First-principles data

crystal  symmetry  functional  density [g/cm³]  energy above competing phases [meV/atom]  cohesive energy [eV/atom]  states at Fermi level [per eV per atom]
SrNi₃Ga₂  P6/mmm, #191  r²SCAN  7.14  -14  3.96  0.25